Simulation summary

Ca2BN2Cl (Pnma, no. 62) by r2SCAN => magnetic moment 0.00 μB per formula unit
SrPb2 (P-3m1, no. 164) by r²SCAN+rVV10 => magnetic moment 0.00 μB per formula unit
CuGeF4 (C2/c) by HSE06 (remark: another spin order may be lower) => magnetic moment 1.00 μB per formula unit
MoP2 (Cmc21, no. 36) by r²SCAN+rVV10 => magnetic moment 0.00 μB per formula unit
CaAl2ThO6 (P21/m, no. 11) by r2SCAN => magnetic moment 0.00 μB per formula unit
Ba2MnAlN3 (P63mc, no. 186) by r2SCAN => magnetic moment 2.92 μB per formula unit
YTi5Pt5AuSnGe5 (Pmm2, no. 25) by r2SCAN => magnetic moment 0.00 μB per formula unit
Zn8P12ON24 (P-43m, no. 215) by r2SCAN => magnetic moment 0.00 μB per formula unit